DFT results

formula	space group	theory	remark	net magnetic moment [μB/formula unit]
K3Ir4Sn4	I-43m	r²SCAN+rVV10	-	0.00
brownmillerite Ca<sub>2</sub>Al<sub>2</sub>O<sub>5</sub>	-	r²SCAN+rVV10	-	0.00
tetragonal Sm<sub>2</sub>ThAlC	P4<sub>2</sub>/mmc	DFT (r2SCAN)	4f moments left out	0.00
rhombohedral LaFeO<sub>3</sub>	R-3c	DFT-PBEsol	other calculations of this phase find no net moment	2.92